First-principles data

| crystal | space group | theory | result |
|---|---|---|---|
| TiTaNb2Mo4 | R-3m, #166 | PBEsol | volume of the conventional unit cell (hexagonal axes) 385.3 Å³; number of formula units Z 3 |
| CaCo3V4O12 | R-3, #148 | r2SCAN+U | cell volume V (hexagonal axes, Z = 3) 597.0 Å³ |
| HgMg2O3 | Cm, #8 | SevenNet-l3i5 (machine-learned potential) | unit cell volume (Z = 4) 338.0 Å³ |
| LiMgHfB6 | P-6m2, #187 | r2SCAN | unit cell volume 84.96 Å³; number of formula units Z 1 |
| Ti6Sn2C | Fm-3m, #225 | r2SCAN | unit cell volume 586.1 Å³; number of formula units Z 4; volume per atom 16.28 Å³ |
| NaHSe | C2/m, #12 | optB88-vdW | unit-cell volume (12 atoms) 286.1 Å³ |
| Rb2AuBr3Cl | Amm2, #38 | HISS | unit cell volume (14 atoms) 515.8 Å³; volume per atom 36.84 Å³ |
| RuCoGa2 | C2/m | PBEsol | unit cell volume (Z = 2) 100.0 Å³ |
| V2Pd3Pt3 | Fmmm, #69 | PBEsol | conventional cell volume 457.3 Å³; number of formula units Z 4 |
| Ni3ZrO5 | P2_1/c, #14 | r2SCAN+U | conventional cell volume 727.2 Å³; number of atoms in the cell 72 |
| TiAl3-type VPd3 | - | PBE | unit cell volume 117.8 Å³; number of formula units Z 2; volume per atom 14.72 Å³ |
| rock-salt GaN | Fm-3m, #225 | SevenNet-l3i5 (machine-learned potential) | unit cell volume (8 atoms) 78.11 Å³; volume per atom 9.763 Å³ |
| LaO | Fm-3m | SevenNet-l3i5 (machine-learned potential) | volume of the conventional unit cell 137.8 Å³; number of formula units Z 4 |
| Co2SnGe | P2_1/c, #14 | MACE-MPA-0 (machine-learned potential) | unit cell volume 240.2 Å³; number of formula units Z 4; volume per atom 15.01 Å³ |
| ScBN2 | P-6m2, #187 | vdW-DF | unit cell volume (Z = 1) 46.78 Å³; volume per atom 11.70 Å³ |
| CaCu2Al3 | P6/mmm, #191 | vdW-DF2 | unit-cell volume 110.3 Å³; number of atoms in the cell 6 |
| BaMg3S4 | I-42m, #121 | r2SCANh | cell volume V (Z = 2) 384.3 Å³ |
| LiSc | P4/mmm, #123 | AM05 | conventional cell volume (2 atoms) 42.96 Å³ |
| Tc2P3 | C2/m, #12 | r2SCAN | unit-cell volume 286.8 Å³; number of atoms in the cell 20; volume per atom 14.34 Å³ |
| Ti3MoNi2 | P4/mmm | PBEsol | unit-cell volume (6 atoms) 83.14 Å³; volume per atom 13.86 Å³ |
| ZrSeHBr | R3m, #160 | rev-vdW-DF2 | unit cell volume (hexagonal axes, Z = 3) 227.4 Å³ |
| ordered In0.5Ga0.5P0.75As0.25 | R3m, #160 | SevenNet-0 (machine-learned potential) | unit-cell volume (hexagonal axes, 24 atoms) 582.6 Å³ |
| ScNiAl2 | Cmcm, #63 | revTPSS | unit cell volume (16 atoms) 249.8 Å³ |
| KNO2 | Imm2, #44 | PBEsol | volume of the conventional unit cell 147.8 Å³; number of atoms in the cell 8; volume per atom 18.48 Å³ |
| Mg2Ti(CN2)N2 | R-3m, #166 | r2SCAN+rVV10 | cell volume (hexagonal axes) 242.6 Å³; number of formula units Z 3 |
| Sc2ZrAg3 | P4/mmm | LDA | conventional cell volume 112.0 Å³; number of atoms in the cell 6 |
| NaBeN | Cmce | r2SCAN | unit cell volume 259.0 Å³; number of formula units Z 8 |
| Na2FeHfS4 | I-4, #82 | r2SCAN | unit-cell volume 405.8 Å³; number of atoms in the cell 16; volume per atom 25.36 Å³ |
| Pd2MnIn | Pmmm, #47 | r2SCAN | cell volume (Z = 1) 64.68 Å³ |
| In2GaPAs2 | Imm2, #44 | PET-MAD-S 1.6 (machine-learned potential) | conventional cell volume (12 atoms) 306.8 Å³ |
| Zr3SeS2 | R32 | GFN1-xTB (tight binding) | unit cell volume (hexagonal axes, 18 atoms) 370.7 Å³ |
| YScN2 | C2/m | PBE | conventional cell volume (16 atoms) 210.9 Å³ |